When rhombohedral InS in No. 166 is calculated with HSE06+D3, the net magnetic moment is 0.0 μB/atom. When Sc2CS in P63/mmc is calculated with r2SCAN, the net magnetic moment is 0.0 μB/atom. We ran r²SCAN+rVV10 on orthorhombic CsAcHgTe3 in No. 63 and found that its net magnetic moment is 0.0 μB/atom. We ran r²SCAN+rVV10 on orthorhombic LuNbO3 in No. 57 and found that its net magnetic moment is 0.0 μB/atom.